r2SCAN+U run on Na2MnP2O7 (space group P1, no. 1) finished: electron effective mass along a direction 13° from the reciprocal axis c* = 0.51 m_e, electron effective mass at 21° from the normal to the bc plane = 0.52 m_e, electron effective mass m_e* at 15° to [110] = 0.53 m_e
r2SCAN run on La8RuIr2Pt (space group P2/m, no. 10) finished: number of electrons in occupied 5d states per La atom = 2.0, DOS-weighted average of E − E_F over occupied La 5d states = -2.02 eV, number of electrons in occupied 4f states per La atom = 0.2, DOS-weighted average of E − E_F over occupied La 4f states = -2.24 eV, number of electrons in occupied 4d states per Ru atom = 7.4, DOS-weighted average of E − E_F over occupied Ru 4d states = -2.13 eV
r2SCAN shifted to the HSE06 gap run on ordered Ba0.5Sr0.5HF3 (space group C2/c, no. 15) finished: real part of the refractive index at 589 nm with the electric field 25° off the a axis = 1.47, 589 nm refractive index for polarization 58° off the c-axis = 1.49, n_b(589 nm) = 1.50
r2SCAN+rVV10 run on amorphous Sb16Te69Se15 (remark: a learned potential made the glass) finished: material density = 5.67 g/cm3
r2SCAN run on Sn2Cd3Se2Te3 (space group C2/m, no. 12), lattice fixed to that of Sn2Ge3Se2Te3 finished: mean NN distance = 2.917 Å, ⟨d⟩ from the Cd site to its 6 NNs = 2.978 Å
r2SCAN run on Co5Ru (space group Amm2, no. 38) finished: magnetic moment at the Ru site = 0.50 Bohr magnetons
HSE06 run on CsLi2TaSe4 (space group Ama2, no. 40) finished: computed bandgap = 3.02 eV
r2SCAN+U shifted to the HSE06 gap run on Rb2V4O9 (space group P4_2/m, no. 84) finished: absorption threshold for vertical transitions at α = 1 μm⁻¹ = 3.80 eV, computed blueshift of the absorption onset from the bandgap = 0.00 eV, absorption threshold for vertical transitions at α = 10 μm⁻¹ = 4.33 eV, α_direct at λ = 589 nm = 0.00 per μm, ideal PCE at 0.5 μm absorber thickness (direct transitions only) = 0.2 %
LDA run on marcasite-type RuAs2 (space group Pnnm, no. 58), +2% uniaxial deformation along [001] finished: computed bandgap = 0.38 eV; vs experiment: unstrained RuAs2 (Pnnm): optical gap = 0.8 eV (300 K, direct, approximate)
r2SCAN+rVV10 run on MnPd2Ni (space group P4/mmm, no. 123) (remark: not the ground state) finished: DOS near E_F (about ±0.2 eV) = 0.834 states/eV per atom, average band velocity magnitude at E_F = 3.046 10⁵ m/s, spin polarisation of the electronic states near the Fermi level = -70.74 %, maximum local spin moment = 4.201 Bohr magnetons, orbital moment of the most magnetic element = 0.011 Bohr magnetons
r2SCAN run on ordered Na0.5Li2.5Sn2 (space group R3m, no. 160) finished: C_abs/V of a small sphere in water (400–700 nm) = 12 μm²/μm³, C_abs/V of a small sphere in water (700–1350 nm) = 8.7 μm²/μm³
r2SCAN run on V6WMo2 (space group Fmmm) finished: V 3d PDOS at E_F (states/eV/V atom) = 1.12, W 5d PDOS at E_F (states/eV/W atom) = 0.44, Mo 4d PDOS at E_F (states/eV/Mo atom) = 0.47
r2SCAN+D3(BJ) run on WMo2S2Se4 (space group Cm) (remark: without LO-TO splitting) finished: maximum zone-center phonon frequency (no LO-TO splitting) = 414 cm⁻¹
r2SCAN run on LaAu2Al (space group R-3m, no. 166) finished: perceptual lightness L* = 75, redness (a*) = 3, b* value = 2, metric chroma C*_ab = 4
r2SCAN+rVV10 run on Ba2ZnBi2 (space group Ibam, no. 72) finished: hole effective mass along b = 0.35 m_e, a-axis hole effective mass = 0.52 m_e, effective hole mass along the crystallographic c axis = 0.72 m_e
rev-vdW-DF2 run on BaInSb (space group Cmc2_1, no. 36) finished: average volume per atom = 38.7 A^3/atom
HSE06, as a correction to r2SCAN+rVV10 run on BaPo (space group Fm-3m), (100) surface, atoms: as cut finished: surface HSE06-calculated ionization energy (IE) = 4.33 eV, surface HSE06 electron affinity = 2.37 eV
HSE06 run on InAlTe3 (space group P2_1/c, no. 14), (010) facet, 12.2 Å thick finished: E_vac − E_VBM = 6.04 eV
HSE06 run on Na2Cu(SeO4)2 (space group P-1, no. 2) finished: magnitude of the largest Cu magnetic moment within atomic spheres = 0.76 Bohr magnetons
r2SCAN run on NbV3Mo2Si2 (space group Pmm2), +1% uniaxial strain along [010] finished: DOS near E_F (about ±0.2 eV) = 0.613 states/eV per atom, E_strain = 1.584 meV atom⁻¹, uniaxial stress (tension positive) = 3.511 GPa
r2SCAN with HSE06 band edges run on AgZn2AlS4 (space group I-42m, no. 121), N substitutional on S (NS) (remark: further charges may be stable) finished: ZPL energy for electron capture by the 0 charge state = 2.24 eV, lattice reorganization energy λ (e⁻ capture, initial q = 0) = 0.31 eV, average phonon energy ⟨ħω⟩ for electron trapping at a defect of charge 0 = 42 meV, lower-bound Huang-Rhys factor for capture of an electron by the defect with charge 0 = 7.4, classical electron capture barrier ΔE_b (initial charge 0) = 3.01 eV, PL band maximum ħω_max for radiative capture of a CBM electron in charge state 0 = 1.93 eV
r2SCAN shifted to the HSE06 gap run on Li6Nb2O7 (space group P-1) finished: computed blueshift of the absorption onset from the bandgap = 0.24 eV, absorption threshold for vertical transitions at α = 10 μm⁻¹ = 3.26 eV, α_direct at λ = 589 nm = 1.5 per μm, ideal PCE at 0.5 μm absorber thickness (direct transitions only) = 23.3 %
r2SCAN run on Sm2Mo2C3 (space group C2/m) finished: C_abs/V of a small sphere in water (400–700 nm) = 14 μm²/μm³, C_abs/V of a small sphere in water (700–1350 nm) = 6.8 μm²/μm³
r2SCAN+rVV10 shifted to the HSE06 gap run on K2Tl3AgBr6 (space group C2/m, no. 12) finished: refractive index n (λ → ∞) = 2.00, electronic contribution to the dielectric constant = 3.99, real part of the complex refractive index at 589 nm = 2.07, optical anisotropy Δn in the long-wavelength limit = 0.046, 589 nm birefringence = 0.057, Abbe value = 18
r2SCAN+rVV10 with HSE06 band edges run on Mo0.5W0.5Te2 on ZrNCl finished: ΔE_c (Mo0.5W0.5Te2 relative to ZrNCl) = 0.959 eV
r2SCAN+U shifted to the HSE06 gap run on GeVF5 (space group C2/c, no. 15) finished: n_b(589 nm) = 1.58, 589 nm refractive index for polarization 20° off the c-axis = 1.67, real part of the refractive index at 589 nm with the electric field 36° off the a axis = 1.69
r2SCAN run on ordered Mg0.0625Zn0.9375GeAs0.5P1.5 (space group P1, no. 1), (110) facet finished: γ_surf = 0.87 J/m2
r2SCAN run on cubic CaHfF6 finished: lowest ω_opt(Γ) (< 0 if imaginary) = 18.08 cm⁻¹
MVS run on BaFe2Se4 (space group I4/m, no. 87), (100) facet, 3.8 Å thick finished: magnetic moment per atom = 1.19 Bohr magnetons per atom
r2SCAN+D3(BJ) run on Sb6S3Se2Te4 (space group Cm, no. 8), pressure: 4.5 GPa finished: lowest ω_opt(Γ) (< 0 if imaginary) = 37.74 cm⁻¹
GAM run on ZnInAlTe4 (space group I-4), Zr substituting for In, 1 in 5 finished: total spin moment m_s of the cell = 0.994 Bohr magnetons, maximum local spin moment = 0.638 Bohr magnetons
r2SCAN run on LiAuH2 (space group R-3m, no. 166), +1.5% uniaxial deformation along [0001] finished: E_strain = 0.559 meV atom⁻¹, uniaxial stress (tension positive) = 1.252 GPa